Computed values

FeCoCuPb [No. 216]
functional: PET-OMat-S (machine-learned potential)
unit cell volume (Z = 4): 236.7 Å³

Ca2Pt2Si [No. 43]
functional: r²SCAN
unit cell volume: 837.2 Å³
number of formula units Z: 8
volume per atom: 20.93 Å³

YFeIn [C2/m]
functional: GGA-PBEsol
unit cell volume: 244.2 Å³
number of atoms in the cell: 12

zinc-blende ScN [No. 216]
functional: HSE
unit cell volume (Z = 4): 115.1 Å³

ordered W0.75Mo0.25Ta2 [No. 71]
functional: r²SCAN+SOC
unit cell volume: 411.8 Å³
number of atoms in the cell: 24

Nb3Si5C6Ge2 [No. 156]
functional: r²SCAN+rVV10
unit cell volume: 212.2 Å³
number of formula units Z: 1

3C-SiC [No. 216]
functional: SCAN
unit cell volume (Z = 4): 82.41 Å³

Tl2Te [No. 15]
functional: revPBE+D3
unit cell volume (Z = 44): 4306 Å³

half-Heusler LiInGe
functional: LDA
unit cell volume: 239.4 Å³
number of atoms in the cell: 12

SrO3 [P-421m]
functional: r²SCAN
unit cell volume (Z = 2): 99.70 Å³
volume per atom: 12.46 Å³

TiIrO4 [Cmmm]
functional: SevenNet-l3i5 (machine-learned potential)
unit cell volume (12 atoms): 130.6 Å³

Pt2CuAl4 [I4/mmm]
functional: PET-OMat-S (machine-learned potential)
unit cell volume: 212.1 Å³
number of formula units Z: 2
volume per atom: 15.15 Å³